{"formula": "orthorhombic NaCaAsO4", "sg": "Pnma, orthorhombic", "case": "at 300 K", "xc": "r²SCAN", "phonon frequency below which 50% of the heat is carried [cm⁻¹]": 59, "phonon frequency below which 90% of the heat is carried [cm⁻¹]": 135}
{"formula": "ZnSe2O5", "sg": "Pbcn", "case": "at 600 K", "xc": "r²SCAN", "phonon frequency below which 50% of the heat is carried [cm⁻¹]": 47, "phonon frequency below which 90% of the heat is carried [cm⁻¹]": 217}